Calculated properties

r²SCAN run on La2Rh3PdSn2 (space group P3m1, No. 156) finished: field gradient Vzz (Pd) = 4.71 ×10²¹ V/m², field gradient's asymmetry (Pd) = 0.00, quadrupole coupling size (Pd) = 75.2 MHz, highest NQR line (Pd) = 22.6 MHz
r²SCAN run on Au2AgGa (space group P21/c) finished: field gradient Vzz (Ag) = 1.32 ×10²¹ V/m², field gradient's asymmetry (Ag) = 0.94, field gradient Vzz (Ga) = 5.89 ×10²¹ V/m², field gradient's asymmetry (Ga) = 0.32, quadrupole coupling size (Ga) = 24.3 MHz, highest NQR line (Ga) = 12.4 MHz
r²SCAN run on Pb2FeIrO8 (space group Cmmm, No. 65) finished: field gradient Vzz (Pb) = 8.37 ×10²¹ V/m², field gradient's asymmetry (Pb) = 0.13, field gradient Vzz (Fe) = 8.56 ×10²¹ V/m², field gradient's asymmetry (Fe) = 0.82
r²SCAN run on Ta6CrPt (space group I4/mmm, No. 139) finished: field gradient Vzz (Cr) = -8.47 ×10²¹ V/m², field gradient's asymmetry (Cr) = 0.00, quadrupole coupling size (Cr) = 30.7 MHz, highest NQR line (Cr) = 15.4 MHz
r2SCAN+U run on Y4MgCr3O12 (space group P-1, No. 2) finished: field gradient Vzz (Mg) = -1.43 ×10²¹ V/m², field gradient's asymmetry (Mg) = 0.38, quadrupole coupling size (Mg) = 6.87 MHz, highest NQR line (Mg) = 2.01 MHz
r²SCAN run on Ba2MgAg4Zn3 (space group P-4m2, No. 115) finished: field gradient Vzz (Ba) = -0.66 ×10²¹ V/m², field gradient's asymmetry (Ba) = 0.51, quadrupole coupling size (Ba) = 3.74 MHz, highest NQR line (Ba) = 1.95 MHz, field gradient Vzz (Mg) = 0.65 ×10²¹ V/m², field gradient's asymmetry (Mg) = 0.00
r²SCAN run on Cu2HgSnTeS3 (space group Cm, No. 8) finished: field gradient Vzz (Te) = 38.1 ×10²¹ V/m², field gradient's asymmetry (Te) = 0.94
r2SCAN+rVV10 run on CoSc6Br10 (space group P-1, No. 2) finished: field gradient Vzz (Co) = 12.2 ×10²¹ V/m², field gradient's asymmetry (Co) = 0.05, quadrupole coupling size (Co) = 124 MHz, highest NQR line (Co) = 26.5 MHz
r²SCAN run on As3P (space group Cmcm) finished: field gradient Vzz (P) = -2.48 ×10²¹ V/m², field gradient's asymmetry (P) = 0.61
r²SCAN run on Cu2AsS3 (space group Cc, No. 9) finished: field gradient Vzz (As) = -11.8 ×10²¹ V/m², field gradient's asymmetry (As) = 0.21, quadrupole coupling size (As) = 88.8 MHz, highest NQR line (As) = 44.7 MHz
r2SCAN+rVV10 run on C16H18Cl2N2O10Pd (space group P-1, No. 2) finished: field gradient Vzz (N) = -4.27 ×10²¹ V/m², field gradient's asymmetry (N) = 0.03, quadrupole coupling size (N) = 2.11 MHz, highest NQR line (N) = 1.60 MHz, field gradient Vzz (Cl) = 16.9 ×10²¹ V/m², field gradient's asymmetry (Cl) = 0.39
r²SCAN run on InCr2S4 (space group Fd-3m, No. 227) finished: field gradient Vzz (In) = 0.00 ×10²¹ V/m², field gradient Vzz (Cr) = -0.80 ×10²¹ V/m², field gradient's asymmetry (Cr) = 0.00, quadrupole coupling size (Cr) = 2.92 MHz, highest NQR line (Cr) = 1.46 MHz, field gradient Vzz (S) = 6.82 ×10²¹ V/m²
r²SCAN run on HfNbSb (space group Pmmn, No. 59) finished: field gradient Vzz (Hf) = -18.1 ×10²¹ V/m², field gradient's asymmetry (Hf) = 0.33, quadrupole coupling size (Hf) = 1475 MHz, highest NQR line (Hf) = 313 MHz, field gradient Vzz (Nb) = 4.44 ×10²¹ V/m², field gradient's asymmetry (Nb) = 0.61
r²SCAN run on Sc4NiPt5 (space group C2/m, No. 12) finished: field gradient Vzz (Ni) = -1.85 ×10²¹ V/m², field gradient's asymmetry (Ni) = 0.39, quadrupole coupling size (Ni) = 7.26 MHz, highest NQR line (Ni) = 3.72 MHz
r²SCAN run on Ba2LuBiO6 (space group R-3, No. 148) finished: field gradient Vzz (Ba) = 2.28 ×10²¹ V/m², field gradient's asymmetry (Ba) = 0.00, quadrupole coupling size (Ba) = 13.0 MHz, highest NQR line (Ba) = 6.50 MHz, field gradient Vzz (Lu) = 1.58 ×10²¹ V/m², field gradient's asymmetry (Lu) = 0.00
r²SCAN run on HgVTeO6 (space group C2/c, No. 15) finished: field gradient Vzz (V) = 4.44 ×10²¹ V/m², field gradient's asymmetry (V) = 0.51, quadrupole coupling size (V) = 5.58 MHz, highest NQR line (V) = 1.16 MHz, field gradient Vzz (Te) = 3.77 ×10²¹ V/m², field gradient's asymmetry (Te) = 0.81
r²SCAN run on Y3Mg3CuSn2 (space group P-62m, No. 189) finished: field gradient Vzz (Y) = -2.63 ×10²¹ V/m², field gradient's asymmetry (Y) = 0.37, field gradient Vzz (Mg) = -0.64 ×10²¹ V/m², field gradient's asymmetry (Mg) = 0.76, quadrupole coupling size (Mg) = 3.08 MHz, highest NQR line (Mg) = 0.848 MHz
r²SCAN run on Ti2Pd3Zn (space group P4mm) finished: field gradient Vzz (Zn) = -2.21 ×10²¹ V/m², field gradient's asymmetry (Zn) = 0.00, quadrupole coupling size (Zn) = 6.51 MHz, highest NQR line (Zn) = 1.95 MHz
r2SCAN+U run on Ag3MnO4 (space group C2/c, No. 15) finished: field gradient Vzz (Mn) = 1.67 ×10²¹ V/m², field gradient's asymmetry (Mn) = 0.95, quadrupole coupling size (Mn) = 13.3 MHz, highest NQR line (Mn) = 3.55 MHz
r²SCAN run on SrMg2Sn (space group P4/nmm, No. 129) finished: field gradient Vzz (Sr) = 3.49 ×10²¹ V/m², field gradient's asymmetry (Sr) = 0.00, quadrupole coupling size (Sr) = 25.8 MHz, highest NQR line (Sr) = 4.29 MHz, field gradient Vzz (Sn) = 10.2 ×10²¹ V/m², field gradient's asymmetry (Sn) = 0.00
r²SCAN run on Au2InAl2 (space group P6_3/mmc, No. 194) finished: field gradient Vzz (In) = 5.27 ×10²¹ V/m², field gradient's asymmetry (In) = 0.00, quadrupole coupling size (In) = 98.5 MHz, highest NQR line (In) = 16.4 MHz, field gradient Vzz (Al) = -0.85 ×10²¹ V/m², field gradient's asymmetry (Al) = 0.00
r²SCAN run on BiCmS3 (space group Pnma) finished: field gradient Vzz (Bi) = -20.6 ×10²¹ V/m², field gradient's asymmetry (Bi) = 0.19, quadrupole coupling size (Bi) = 211 MHz, highest NQR line (Bi) = 35.0 MHz
r²SCAN run on Sr6RhZn (space group Amm2, No. 38) finished: field gradient Vzz (Rh) = 6.03 ×10²¹ V/m², field gradient's asymmetry (Rh) = 0.37, field gradient Vzz (Zn) = -6.79 ×10²¹ V/m², field gradient's asymmetry (Zn) = 0.86, quadrupole coupling size (Zn) = 20.0 MHz, highest NQR line (Zn) = 5.42 MHz
r²SCAN run on Rb2Cd2TeO6 (space group C2/m) finished: field gradient Vzz (Te) = 2.30 ×10²¹ V/m², field gradient's asymmetry (Te) = 0.66
r2SCAN+rVV10 run on SnGe3Te4 (space group R3m) finished: field gradient Vzz (Sn) = -1.20 ×10²¹ V/m², field gradient's asymmetry (Sn) = 0.00, field gradient Vzz (Ge) = -1.93 ×10²¹ V/m², field gradient's asymmetry (Ge) = 0.05, quadrupole coupling size (Ge) = 9.16 MHz, highest NQR line (Ge) = 1.53 MHz
r2SCAN+rVV10 run on RbCaBr3 (space group Pnma) finished: field gradient Vzz (Rb) = -1.27 ×10²¹ V/m², field gradient's asymmetry (Rb) = 0.58, quadrupole coupling size (Rb) = 4.11 MHz, highest NQR line (Rb) = 2.17 MHz, field gradient Vzz (Ca) = 0.27 ×10²¹ V/m², field gradient's asymmetry (Ca) = 0.53
r²SCAN run on Y12Cu6Ga (space group Im-3, No. 204) finished: field gradient Vzz (Ga) = 0.00 ×10²¹ V/m²
r²SCAN run on Zr4InN2 (space group Cmcm, No. 63) finished: field gradient Vzz (In) = 9.21 ×10²¹ V/m², field gradient's asymmetry (In) = 0.03, quadrupole coupling size (In) = 172 MHz, highest NQR line (In) = 28.6 MHz, field gradient Vzz (N) = -0.91 ×10²¹ V/m², field gradient's asymmetry (N) = 0.81
r²SCAN run on PtCuIn (space group P4/nmm, No. 129) finished: field gradient Vzz (In) = 2.19 ×10²¹ V/m², field gradient's asymmetry (In) = 0.00, quadrupole coupling size (In) = 40.9 MHz, highest NQR line (In) = 6.82 MHz
r²SCAN run on Ru5Si3 (space group P6_3/mcm, No. 193) finished: field gradient Vzz (Si) = 4.69 ×10²¹ V/m², field gradient's asymmetry (Si) = 0.06
r2SCAN+rVV10 run on Ga6GeTe10 (space group C2, No. 5) finished: field gradient Vzz (Ge) = 1.68 ×10²¹ V/m², field gradient's asymmetry (Ge) = 0.39, quadrupole coupling size (Ge) = 7.98 MHz, highest NQR line (Ge) = 1.31 MHz
r2SCAN+rVV10 run on K4PtP2S8 (space group P-1, No. 2) finished: field gradient Vzz (P) = 2.67 ×10²¹ V/m², field gradient's asymmetry (P) = 0.85